PET-MAD-S 1.6 (machine-learned potential) run on TaNb3P4 (Pmm2, No. 25) finished: unit cell volume = 127.3 Å³, number of formula units Z = 1
DFT-HSE06 run on Sr2MnO2F2 (I4/mmm, No. 139) (remark: not the ground state) finished: unit cell volume (14 atoms) = 202.5 Å³
DFT (LDA) run on TiNbO4 (Cmmm) finished: cell volume V = 129.6 Å³, number of atoms in the cell = 12
DFT-r2SCAN run on Al3N2P (I-4m2, No. 119) finished: cell volume = 158.1 Å³, number of formula units Z = 2, volume per atom = 13.17 Å³
DFT-r2SCAN run on ZnScInS4 (Imma, No. 74) finished: volume of the conventional unit cell = 591.6 Å³, number of formula units Z = 4
DFT-PBEsol run on ZrNb2C3 (P-3m1, No. 164) finished: unit cell volume (6 atoms) = 69.18 Å³, volume per atom = 11.53 Å³
DFT-r2SCAN run on Ba7Ir2O12 (R32) finished: cell volume (hexagonal axes) = 1114 Å³, number of atoms in the cell = 63, volume per atom = 17.68 Å³
DFT-r2SCAN run on Ti2TaN3 (P63/mmc) finished: volume of the unit cell = 118.3 Å³, number of formula units Z = 2